Calculated properties

Compound	Symmetry	System	Method	Result
SnGaZnSb3	Imm2, no. 44	at 600 K	r2SCAN+rVV10	phonon thermal conductivity along the a axis 6.3 W/(m K); b-direction phonon thermal conductivity kph 6.0 W/(m K); phonon thermal conductivity parallel to c 3.9 W/(m K)
AlCu2Ag2	P3m1, no. 156	-	PET-MAD-S 1.6 (machine-learned potential)	elastic tensor component C44 36.64 GPa; Poisson's ratio (Hill) 0.326